r2SCAN, against HSE06's band edges run on Mg2GeSiN4 in Pmn21, No. 31, aluminum at an interstitial site finished: trap depth of the deepest defect level, relative to the nearest band edge = 1.86 eV
DFT (r2SCAN) run on CaTi2SnO6 in Amm2 finished: optical permittivity ε_opt = 5.07, ionic permittivity = 13.9, RI = 2.25, birefringence = 0.076, normal-incidence reflectivity from ε∞ = 0.148, electronic polarisability = 17.6 Å³ per formula unit
r2SCAN+rVV10 run on SnGeSTe in Pm, No. 6, uniaxially strained by +3% along [010] finished: electron band mass = 0.24 m_e
r2SCAN with HSE06 band edges run on crystalline Zr3HfC4/a-HfO2 stack, with 4.5 interfacial O atoms per nm² (remark: a learned potential made the glass; doubtful) finished: Schottky barrier to the valence band = 4.499 eV
r2SCAN+rVV10 with HSE06 band edges run on WTeSe/HfS2 van der Waals heterostructure (remark: this method failed a lab check: barrier for holes) finished: valence band offset of the bottom layer with respect to the top layer = -1.420 eV
DFT (r2SCAN) run on sodium yttrium ruthenium oxide (NaY2RuO6) in P21/c, No. 14 finished: ρ = 5.45 g/cm^3, decomposition energy (negative if stable) = 12 meV atom⁻¹, cohesive energy (E_coh) = 5.92 eV per atom
r2SCAN+rVV10 run on aluminum rhodium oxide (Al3RhO6) in R3, No. 146 finished: mean atomic volume = 9.0 A^3/atom
DFT (PBEsol) run on Zr5Fe4Rh in P4/mmm, (101) surface, 12.4 Å film finished: surface energy γ = 2.56 J m⁻²
r2SCAN and r2SCAN+rVV10 run on palladium vanadium sulfide (Pd3V2S8) in P-3m1, No. 164 finished: highest LO frequency of the IR-active modes = 589 1/cm
r2SCAN+rVV10 run on thallium indium bromide (Tl2InBr3) in R-3c, No. 167 finished: mean atoms-in-molecules (AIM) basin volume for Tl = 32.2 Å³, mean atoms-in-molecules (AIM) basin volume for In = 31.1 Å³, mean atoms-in-molecules (AIM) basin volume for Br = 38.8 Å³
r2SCAN+rVV10 run on Al2O3(01-12) (R-3c) with a HgCdTe2(100) (P-4m2) [zincblende (110)] overlayer finished: work of interfacial separation = 0.53 J m⁻², closest atomic contact across the interface = 2.39 angstrom, potential step due to the interface dipole = 0.06 eV
DFT (r2SCAN) run on Zr3In/a-HfO2 stack (remark: a learned potential made the glass) finished: metal work function after separation from the dielectric = 3.409 eV, W_sep (unrelaxed) = 3.005 J m⁻²